Calculated properties

Compound & Space group & Theory & Result \\
\hline
Hf$_{2}$Mo & P$\bar{3}$m1 & r2SCAN meta-GGA & unit cell volume 116.7 Å³; number of formula units Z 2; volume per atom 19.45 Å³ \\
Al$_{2}$Sb$_{3}$F$_{15}$ & P31m & r2SCAN meta-GGA & unit cell volume (Z = 1) 388.8 Å³ \\
TiVO4 & P-421m & GGA-PBEsol & unit cell volume (Z = 2) 119.8 Å³ \\
Cs3FeWO5 & Cmc21 & r²SCAN+U & unit cell volume (Z = 4) 1057 Å³; volume per atom 26.42 Å³ \\
Mg3N2 & R-3c & r2SCAN meta-GGA & unit cell volume (hexagonal axes, 30 atoms) 358.8 Å³ \\
AsRhF$_{6}$ & R$\bar{3}$ & MS-PBEl & unit cell volume (hexagonal axes, 24 atoms) 344.0 Å³ \\
Ca$_{4}$BiTe$_{2}$Br & I4/mmm & GGA-PBEsol & unit cell volume 496.0 Å³; number of formula units Z 2 \\
TlGaSSe & P4/mmm & GGA-PBE & unit cell volume 94.09 Å³; number of formula units Z 1 \\